Calculated properties

Calculations on PbCdSe2O6 in R-3 with r²SCAN yield an electrons per atom (filled shells, Pb 6s) of 1.9, a band centre from the valence band top (filled shells, Pb 6s) of -5.83 eV, an electrons per atom (filled shells, Pb 6p) of 0.9, a band centre from the valence band top (filled shells, Pb 6p) of -3.32 eV, an electrons per atom (filled shells, Cd 4d) of 9.9 and a band centre from the valence band top (filled shells, Cd 4d) of -6.78 eV.
With r²SCAN, we obtain for Ni5GeSb in P4/mmm an electrons per atom (filled shells, Sb 5s) of 1.6, a band centre from the Fermi level (filled shells, Sb 5s) of -11.18 eV, an electrons per atom (filled shells, Sb 5p) of 3.6 and a band centre from the Fermi level (filled shells, Sb 5p) of -5.37 eV.
With r²SCAN, we obtain for RuZn15 in P-6m2 an electrons per atom (filled shells, Ru 4d) of 8.1, a band centre from the Fermi level (filled shells, Ru 4d) of -1.98 eV, an electrons per atom (filled shells, Zn 3d) of 10 and a band centre from the Fermi level (filled shells, Zn 3d) of -7.92 eV.
With r²SCAN, we obtain for SnMn2Ti2 in Cmmm an electrons per atom (filled shells, Sn 5p) of 3.2 and a band centre from the Fermi level (filled shells, Sn 5p) of -3.07 eV.
Calculations on Mg4Ru2GeSi in P-6m2 with r²SCAN yield an electrons per atom (filled shells, Ru 4d) of 7.9, a band centre from the Fermi level (filled shells, Ru 4d) of -2.10 eV, an electrons per atom (filled shells, Ge 4s) of 1.5, a band centre from the Fermi level (filled shells, Ge 4s) of -9.13 eV, an electrons per atom (filled shells, Ge 4p) of 3.3 and a band centre from the Fermi level (filled shells, Ge 4p) of -3.44 eV.
Calculations on Kurrol's salt (NaPO3) in P21/c with r²SCAN yield an electrons per atom (filled shells, P 3p) of 1.2, a band centre from the valence band top (filled shells, P 3p) of -5.20 eV, an electrons per atom (filled shells, O 2p) of 5.0 and a band centre from the valence band top (filled shells, O 2p) of -2.43 eV.
With r2SCAN+rVV10, we obtain for C4H6AgF6N2Sb in P21/c an electrons per atom (filled shells, Ag 4d) of 9.8, a band centre from the valence band top (filled shells, Ag 4d) of -1.40 eV, an electrons per atom (filled shells, Sb 5s) of 0.6, a band centre from the valence band top (filled shells, Sb 5s) of -9.53 eV, an electrons per atom (filled shells, Sb 5p) of 0.8 and a band centre from the valence band top (filled shells, Sb 5p) of -6.40 eV.
With r²SCAN, we obtain for L12 Ag3Mg an electrons per atom (filled shells, Ag 4d) of 9.9 and a band centre from the Fermi level (filled shells, Ag 4d) of -5.11 eV.